Computed values

crystal & symmetry & theory & remark & result \\
\hline
Ru$_2$PtAl$_3$ & Cmmm & HSE06 hybrid DFT & - & volume of the unit cell (Z = 2) 160.2 Å³ \\
Lu$_3$AgGa$_2$ & P4/mmm & DFT (PBEsol) & - & unit cell volume (6 atoms) 124.5 Å³; volume per atom 20.76 Å³ \\
AgAlSn$_2$O$_6$ & P4/mmm & DFT (PBE) & - & unit cell volume (Z = 1) 128.2 Å³ \\
Mg2ZnAs2 & P3m1 & r2SCAN meta-GGA & - & unit-cell volume 100.1 Å³; number of formula units Z 1 \\
TaTi$_3$C$_4$ & C2/m & DFT (PBEsol) & - & volume of the conventional unit cell (16 atoms) 162.9 Å³; volume per atom 10.18 Å³ \\
LaRhTe & F$\bar{4}$3m & DFT (PBEsol) & - & volume of the unit cell 296.8 Å³; number of formula units Z 4 \\
SrMgPtAg & R3m & r2SCAN meta-GGA & - & unit-cell volume (hexagonal axes) 289.3 Å³; number of formula units Z 3; volume per atom 24.11 Å³ \\
RaBa2Ac2Sb2Se3 & R3m & r²SCAN+rVV10 & - & cell volume V (hexagonal axes, 30 atoms) 1142 Å³ \\
Co$_2$Al$_5$ & C2/m & DFT (PBE) & - & unit-cell volume (Z = 2) 187.5 Å³ \\
Ta$_4$P$_4$Te$_3$Se & C2 & DFT (PBEsol) & doubtful: it relaxed to a cell whose proportions differ from the given one's by over 8% & volume of the conventional unit cell 446.7 Å³; number of atoms in the cell 24 \\
Nb2Se5 & Pmmn & SevenNet-0 (machine-learned potential) & - & cell volume V 425.1 Å³; number of atoms in the cell 14 \\
Sc$_2$MgO$_4$ & Fd$\bar{3}$m & DFT-LDA & - & cell volume (Z = 8) 649.1 Å³ \\